First-principles data

Within r2SCAN with HSE06 band edges, Cl on O's site in Mg5CdO6 (space group C2/m) (site 8j at 0.24 0.18 0.24, in the growth that favours it most) is found to have a formation energy for E_F in the middle of the band gap of 2.90 eV.
Within r2SCAN with HSE06 band edges, V(O) in K₃(CO₃)F (space group No. 167) (in the growth environment that most promotes this defect) (remark: further charges may be stable) is found to have a formation energy for E_F in the middle of the band gap of 1.09 eV.